Simulation summary

crystal, space group, functional, remark, result
CuNb2MoCo8, P-4m2, MACE-MPA-0 (machine-learned potential), -, unit cell volume 147.5 Å³; number of atoms in the cell 12
mercury cadmium antimonide HgCdSb, No. 216, DFT (PBEsol), -, unit cell volume 318.5 Å³; number of atoms in the cell 12; volume per atom 26.54 Å³
ordered La4SbTe2Se0.5S0.5, No. 12, BEEF-vdW, -, volume of the unit cell 1059 Å³; number of atoms in the cell 32; volume per atom 33.08 Å³
V2TaNbO8, Immm, DFT (r2SCAN), -, conventional cell volume 265.0 Å³; number of formula units Z 2
Al7P4Sb3, No. 160, BEEF-vdW, -, "cell volume (hexagonal axes, 42 atoms) 1037 Å³"
B11 ZrAg, No. 129, PET-OMAD-S (machine-learned potential), -, conventional cell volume 77.43 Å³; number of atoms in the cell 4; volume per atom 19.36 Å³
Ta-Co compound TaCo3, No. 166, DFT (PBEsol), -, volume of the conventional unit cell (hexagonal axes) 415.0 Å³; number of formula units Z 9
copper magnesium oxide CuMg3O4, No. 139, DFT (r2SCAN), -, volume of the conventional unit cell 147.7 Å³; number of formula units Z 2
hafnium titanium rhodium silicide Hf3TiRh4Si4, No. 6, DFT (r2SCAN), -, cell volume V 183.8 Å³; number of formula units Z 1
InAl2NP2, No. 44, DFT (r2SCAN), -, unit cell volume (Z = 2) 219.5 Å³; volume per atom 18.29 Å³
manganese iron telluride MnFeTe2, No. 164, RPBE, doubtful, volume of the unit cell 93.17 Å³; number of atoms in the cell 4
Zn4Se2STe, Pm, optB88-vdW, -, unit cell volume (8 atoms) 197.6 Å³; volume per atom 24.71 Å³
tantalum titanium nitride Ta3Ti2N5, No. 187, SevenNet-0 (machine-learned potential), -, conventional cell volume (Z = 1) 106.1 Å³
yttrium ruthenium silicide Y2RuSi, No. 38, hybrid DFT (HSE06), -, cell volume V 173.7 Å³; number of atoms in the cell 8
BP, Fm-3m, GFN1-xTB (tight binding), -, cell volume V 84.43 Å³; number of atoms in the cell 8
Ba-Ag-Ni-Al compound BaAgNiAl5, No. 15, DFT (r2SCAN), -, cell volume (Z = 4) 622.1 Å³; volume per atom 19.44 Å³